crystal  space group  system  theory  atomic volume [Å^3/atom]
AgCu2TaS4  #111  -  DFT (r2SCAN)  22.9
WTiSi3C5  #156  ε_[11-20] = -0.8%, uniaxial  SevenNet-l3i5 (machine-learned potential)  11.5
Ba2SrUO6  #225  -  DFT (r2SCAN)  17.7
CuCdAlSe3  #8  -  SG4  23.4